## monoclinic ZrO₂ [P2₁/c], Sr-on-Zr substitution complexed with a Sr-on-Zr substitution
HSE06 hybrid DFT results
remark: the host may rearrange around Sr_Zr–Sr_Zr(-2)
transition level above valence band (-2/-4): 2.08 eV
transition level below conduction band (-2/-4): 3.13 eV

## Ag2SiO3 [P212121], P on Si's site
HSE06 hybrid DFT results
transition level above valence band (+1/0): 1.93 eV
transition level below conduction band (+1/0): 0.09 eV

## Ba₂OSe [Pmn2₁], Ba vacancy, 2a (0, 0.07, 0)
HSE06 hybrid DFT results
transition level above valence band (+2/0): 0.41 eV
transition level below conduction band (+2/0): 2.49 eV
transition level above valence band (0/-2): 0.92 eV
transition level below conduction band (0/-2): 1.98 eV

## Sr₂V₂O₇ [C2/m], W-on-vanadium substitution
r2SCAN with HSE06 band edges results
transition level above valence band (+1/0): 3.81 eV
transition level below conduction band (+1/0): 1.09 eV

## Ba₂AgSb [Fm-3m], C-on-Sb substitution
r2SCAN+rVV10 with HSE06 band edges results
transition level above valence band (0/-1): 0.19 eV
transition level below conduction band (0/-1): 0.28 eV

## AgAlP₂S₆ [Fdd2], N-on-S substitution, Wyckoff 16b, (x, y, z) = (0.02, 0.24, 0.5)
r2SCAN with HSE06 band edges results
transition level above valence band (0/-1): 0.76 eV
transition level below conduction band (0/-1): 2.40 eV

## ordered Mg₀.₂Hg₀.₈Se [I-4m2], Se vacancy, Wyckoff position 2c at (0, 0.5, 0.25)
r2SCAN+rVV10 with HSE06 band edges results
transition level above valence band (+2/+1): 0.41 eV
transition level below conduction band (+2/+1): 0.01 eV
transition level above valence band (+1/0): 0.41 eV
transition level below conduction band (+1/0): 0.00 eV

## AgIn(SO4)2 [C2/m], interstitial Ag
HSE06 hybrid DFT results
transition level above valence band (+1/-1): 3.16 eV
transition level below conduction band (+1/-1): 1.15 eV

## AuAsOS [P2₁], N-on-O substitution, 2a (0.3, 0.63, 0.62)
HSE06 hybrid DFT results
transition level above valence band (0/-1): 0.91 eV
transition level below conduction band (0/-1): 1.95 eV

## alpha-Si₃N₄, Ge-on-Si substitution, Wyckoff position 6c at (0.08, 0.51, 0)
r2SCAN with HSE06 band edges results
transition level above valence band (0/-2): 4.95 eV
transition level below conduction band (0/-2): 1.18 eV

## HfSiO₄ [I4₁/amd], Si-on-Hf antisite defect complexed with a Hf vacancy
HSE06 hybrid DFT results
remark: Si_Hf–v_Hf(-4) may not be converged
transition level above valence band (-2/-4): 1.90 eV
transition level below conduction band (-2/-4): 5.34 eV

## Sr₃O(CO₄) [I4/mcm], Ba-on-Sr substitution, 4a (0, 0, 0.25)
DD-RSH-CAM results
transition level above valence band (0/-1): 7.73 eV
transition level below conduction band (0/-1): 0.64 eV
transition level above valence band (-1/-2): 7.89 eV
transition level below conduction band (-1/-2): 0.48 eV

## sapphire (Al₂O₃), Mn-on-Al substitution
HSE06 hybrid DFT results
transition level above valence band (+1/0): 2.63 eV
transition level below conduction band (+1/0): 5.47 eV
transition level above valence band (0/-1): 3.82 eV
transition level below conduction band (0/-1): 4.28 eV

## Lu₃AlO₆ [Cmc2₁], Al self-interstitial
HSE06 hybrid DFT results
transition level above valence band (+3/+1): 4.15 eV
transition level below conduction band (+3/+1): 1.64 eV
transition level above valence band (+1/0): 5.26 eV
transition level below conduction band (+1/0): 0.53 eV

## Cd2Sn2SbP3 [C2], C on P's site, site 2b at 0 0.77 0.5
HSE06 hybrid DFT results
transition level above valence band (0/-1): 0.03 eV
transition level below conduction band (0/-1): 0.78 eV

## Hf3O3N2 [Cm], Mn on Hf's site, site 2a at 0.73 0 0.88
r2SCAN with HSE06 band edges results
transition level above valence band (+1/0): 1.27 eV
transition level below conduction band (+1/0): 3.28 eV
transition level above valence band (0/-1): 1.72 eV
transition level below conduction band (0/-1): 2.82 eV
transition level above valence band (-1/-2): 2.64 eV
transition level below conduction band (-1/-2): 1.91 eV